Computed values

According to r²SCAN+SOC, Hf4Ru5Zn (space group P4/mmm) has a unit cell volume (10 atoms) of 161.4 Å³ and a volume per atom of 16.14 Å³. According to r²SCAN+rVV10, orthorhombic Y2ScAlO6 (space group Cmc21) has a unit cell volume (Z = 4) of 490.0 Å³. At the DFT (PBEsol) level, MgK2SiTeSe3 (space group Cm) shows a unit cell volume of 438.7 Å³ and a number of atoms in the cell of 16. At the DFT (PBEsol) level, AlSiO3 (space group P-31m) shows a unit cell volume of 108.1 Å³ and a number of atoms in the cell of 10. At the DFT (PBE) level, α-Zr (space group P63/mmc) shows a unit cell volume (2 atoms) of 46.82 Å³. At the DFT (PBEsol) level, trigonal MgCdHgSe3 (space group P3m1) shows a unit cell volume (Z = 1) of 166.5 Å³. According to DFT (r2SCAN), cubic Au3In10 (space group Pm-3m) has a unit cell volume of 328.1 Å³ and a number of formula units Z of 1. At the DFT (PBEsol) level, tetragonal SnGe2Si (space group I-42d) shows a unit cell volume of 392.2 Å³ and a number of formula units Z of 4. According to DFT (r2SCAN), cubic ScCo2Al (space group Fm-3m) has a unit cell volume (16 atoms) of 210.4 Å³. According to BLYP, chalcopyrite AgAlSe2 (space group I-42d) has a unit cell volume of 427.0 Å³ and a number of atoms in the cell of 16. According to DFT (r2SCAN), hexagonal Mn2Si (space group P-62m) has a unit cell volume of 117.2 Å³ and a number of atoms in the cell of 9. At the PET-OMat-S (machine-learned potential) level, tetragonal LaRu2Ge2 (space group I4/mmm) shows a unit cell volume of 190.8 Å³ and a number of atoms in the cell of 10.